{"compound": "Sc6InS4", "space_group": "Cmcm", "method": "r²SCAN", "resistivity rise at 300 K [% per K]": 0.37, "resistivity at 77 K [μΩ cm]": 14, "resistivity of 8nm wire along best of three axes at 300 K [μΩ cm]": 91, "current weighted mean free path at 300 K [nm]": 3.6, "Drude lifetime at 300 K [fs]": 11, "electronic thermal conductivity by Wiedemann Franz at 300 K [W/(m K)]": 7.6}
{"compound": "HfTa2Ga", "space_group": "Cmcm", "method": "r²SCAN", "shear modulus [GPa]": 55.4, "Young's modulus [GPa]": 149, "Poisson ratio": 0.34, "density [g/cm³]": 13.7, "hydrostatic bulk modulus [GPa]": 159, "universal anisotropy index": 4.1}